Computed values

| Compound | Space group | Case | Method | Remark | Result |
|---|---|---|---|---|---|
| Yb2MgOsO6 | R-3 | - | r2SCAN meta-GGA | - | magnitude of CQ(O) 3.31 MHz; frequency of the uppermost O NQR line 0.962 MHz |
| rhombohedral neodymium oxide fluoride | R-3m, #166 | - | r2SCAN meta-GGA | - | Fröhlich polaron constant α of conduction electrons 4.28; electron-polaron binding energy Eb 271 meV; Fröhlich polaron coupling constant for holes 6.40; average energy of the polar longitudinal-optic modes 60 meV |
| hexagonal yttrium(III) oxide | P-3m1, #164 | (10-11)-oriented surface, t_film = 5.5 Å | r²SCAN+D3(BJ) | - | surface ionization potential (IP) 2.96 eV |
| Er3Si5 on Si(111), with segregated Sn | - | - | r2SCAN meta-GGA | - | energy per unit interface area 0.42 J m-2 |
| monoclinic MgGeAs2O8 | C2/m, #12 | - | MACE-MPA-0+D3(BJ) (machine-learned potential) | - | formation enthalpy -1.77 eV/atom |
| orthorhombic Fe3Co | Cmcm, #63 | - | r2SCAN meta-GGA | - | volume per atom 11.4 Å^3/atom |
| monoclinic K4P2O6·4H2O | Cc, #9 | - | r²SCAN shifted to the HSE06 gap | - | n∞ 1.53; electronic part of the relative permittivity (εel) 2.36; refractive index at 589 nm 1.55; Δn (long-wavelength limit) 0.008; refractive-index anisotropy at 589 nm 0.008; reciprocal dispersive power 64 |
| Al(100) (Fm-3m) contact on Ba4Sb2O(001) (I4/mmm) | - | - | r²SCAN+rVV10 with HSE06 band edges | this method failed a lab check: a barrier's change between two metals on one substrate | φBn 0.635 eV; φBp 0.321 eV |
| R-3m Bi2Te2S(0001) on P-3m1 Ge2Sb2Te5(0001) | - | - | r²SCAN+rVV10 | - | W_sep 0.319 J m-2; shortest interatomic distance across the interface 3.91 Å |
| tetragonal AgCuAl2S4 | I-42m, #121 | at T = 300 K | r2SCAN meta-GGA | - | median speed of the phonons responsible for heat conduction along the easiest heat-flow direction 2.3 km s⁻¹; median lifetime of heat-carrying phonons along the direction of highest thermal conductivity 4.2 ps |
| Heusler YAu2In | Fm-3m | - | SCAN | - | electronic DOS in a window of about ±0.2 eV centered on the Fermi energy 0.394 states/eV per atom; average Fermi velocity 9.033 10⁵ m/s |
| orthorhombic FeSbSe | Pmn21, #31 | - | r2SCAN meta-GGA | - | volume per atom 18.9 Å^3/atom |
| karrooite (magnesium dititanate) | Cmcm, #63 | - | r2SCAN meta-GGA | - | depth of the hole polaron level 2.05 eV; EST (hole) 0.591 eV |
| monoclinic LaY5N6 | C2/m, #12 | scandium atom occupying an yttrium lattice site (Sc_Y) (site 2 of 3), 1 in every 20 substituted | r2SCAN meta-GGA | - | lattice constant a 6.072 Å; b lattice parameter 10.52 Å; c-axis length 6.061 Å; avg. dopant–NN distance (6 neighbors) 2.399 Å; volume change per atom -0.824 % |
| tetragonal Fe5AlSi4 | P4/mmm, #123 | (110)-oriented surface, spin-paired calculation | r2SCAN meta-GGA | - | WF 4.89 eV |
| monoclinic GdInCl6 | C2, #5 | - | r²SCAN+rVV10 | - | 3p-projected electron count per Cl site in the occupied bands 5.4; Cl 3p-band center vs. VBM (occupied states) -1.21 eV |
| tetragonal BaYPt2 | P4/mmm, #123 | (110)-oriented surface, t_film = 7.5 Å | DFT (PBEsol) | - | surface energy 0.84 J m-2 |
| orthorhombic caesium hydroxide (CsOH) | Pnma, #62 | - | r2SCAN meta-GGA | - | mh* along a 2.5 m_e; hole effective mass along [010] 3.3 m_e; hole mass parallel to the c-axis 26 m_e |
| TiOCl3 | P21 | - | r²SCAN+rVV10 shifted to the HSE06 gap | - | n∞ 1.91; electronic part of the relative permittivity (εel) 3.66; refractive index at 589 nm 1.98; Δn (long-wavelength limit) 0.183; refractive-index anisotropy at 589 nm 0.203; reciprocal dispersive power 18 |
| niobium iron antimonide half-Heusler | - | (331)-oriented surface, spin-paired calculation | r2SCAN meta-GGA | may be polar | surface energy 2.23 J m-2 |
| majindeite (Mg2Mo3O8) | - | - | r²SCAN+U | - | pressure derivative of the band gap 2.5 meV/GPa; theoretical bandgap volume deformation potential αV -0.43 eV; theoretical logarithmic volume derivative of the minimum direct bandgap -0.44 eV; inverse volume compressibility 175 GPa |
| triclinic Rb2AgAsS4 | P-1, #2 | (10-1)-oriented surface, Ag termination above Rb2S2, from the bulk band edges | r²SCAN+rVV10 | - | surface electron affinity χ 2.95 eV |
| cubic ThMgIr4 | F-43m, #216 | 193Ir Mössbauer spectrum | r2SCAN meta-GGA | - | Ir Mössbauer isomer shift with respect to iridium metal 0.98 mm/s |
| Y2C/AlN(0001) | - | - | r2SCAN meta-GGA | - | energy per unit interface area 0.97 J m-2 |